formula	symmetry	functional	remark	result
BaFeO6SrTa	No. 216	HSE06	not the ground state	highest zone-centre vibration of the computed cell 841.6 cm⁻¹; largest spin moment on one atom 4.204 μB; energy of mixing from Ba2FeTaO6 and Sr2FeTaO6 in the Fm-3m structure 5.443 meV/atom
MgYCuAs2	Cm	MACE-MPA-0 (machine-learned potential)	-	highest zone-centre vibration of the computed cell 290.5 cm⁻¹
Au3SbSe4	No. 121	PET-OMat-S (machine-learned potential)	-	highest zone-centre vibration of the computed cell 161.9 cm⁻¹
KRbSiF2Cl4	Cm	PBEsol	-	highest zone-centre vibration of the computed cell 812.0 cm⁻¹; energy of mixing from Rb2SiF2Cl4 and K2SiF2Cl4 in the C2/m structure 2.253 meV/atom
HfSSe	No. 10	r2SCAN+D3(BJ)	-	highest zone-centre vibration of the computed cell 315.8 cm⁻¹; energy of mixing from HfS2 and HfSe2 in the P-3m1 structure 3.554 meV/atom
AsCdP	No. 24	PBEsol	-	highest zone-centre vibration of the computed cell 363.9 cm⁻¹; energy of mixing from CdAs2 and CdP2 in the I4122 structure 21.95 meV/atom
Zn2Si	Fm-3m	AM05	-	highest zone-centre vibration of the computed cell 309.6 cm⁻¹
ClIO4Sb2Sn2	No. 38	MACE-MPA-0 (machine-learned potential)	-	highest zone-centre vibration of the computed cell 515.1 cm⁻¹
K2MnI3Cl3	Fmm2	PET-OMat-S (machine-learned potential)	-	highest zone-centre vibration of the computed cell 337.6 cm⁻¹
AsMgSb	No. 24	HSE06	-	highest zone-centre vibration of the computed cell 272.6 cm⁻¹; energy of mixing from MgAs2 and MgSb2 in the I4122 structure 0.965 meV/atom